Crystal	Symmetry	System	Functional	Result
trigonal Mg₂Y₃Sn	P3̄m1	-	HSE06	density of states within about 0.2 eV of the Fermi level 0.470 states/eV per atom; shear modulus (Hill average) 32.87 GPa; Young's modulus (Hill average) 81.47 GPa; elastic constant C11 113.2 GPa; elastic constant C12 29.55 GPa; elastic constant C13 14.62 GPa
TaW2Mo2	R-3m	-	r2SCAN	density of states within about 0.2 eV of the Fermi level 0.398 states/eV per atom
rhombohedral Y₂Ru₃Au	R3̄m	-	PBEsol	density of states within about 0.2 eV of the Fermi level 1.096 states/eV per atom
trigonal CaAu₂AgZn₂	P3̄m1	-3% biaxial strain in the (0001) plane	HSE06	density of states within about 0.2 eV of the Fermi level 0.351 states/eV per atom; energy relative to the unstrained cell 18.98 meV/atom; mean in-plane stress, positive in tension -4.065 GPa